Simulation summary

## magnesium scandium zirconium carbide MgScZr2C (No. 123)
AM05 results
cell volume V: 94.59 Å³
number of formula units Z: 1
volume per atom: 18.92 Å³

## calcium lead bromide Ca2PbBr6 (No. 162)
PET-OMat-S+D3(BJ) (machine-learned potential) results
cell volume V: 299.1 Å³
number of atoms in the cell: 9

## cesium beryllium cobalt selenide Cs2BeCo2Se4 (No. 134)
r2SCAN results
cell volume V (18 atoms): 487.4 Å³
volume per atom: 27.08 Å³

## hafnium oxide HfO2 (No. 12)
PBE0 results
cell volume V (30 atoms): 392.1 Å³
volume per atom: 13.07 Å³

## D03 W3Ta
PBEsol results
cell volume V: 257.4 Å³
number of atoms in the cell: 16
volume per atom: 16.09 Å³

## manganese silver iridium nitride Mn9AgIr2N3 (No. 164)
PBE results
cell volume V (Z = 1): 182.8 Å³
volume per atom: 12.19 Å³

## ZrAsTe (P4/nmm)
r2SCAN+rVV10 results
cell volume V: 133.7 Å³
number of atoms in the cell: 6
volume per atom: 22.28 Å³

## V4GaC3 (P63/mmc)
r2SCAN results
cell volume V (Z = 2): 165.3 Å³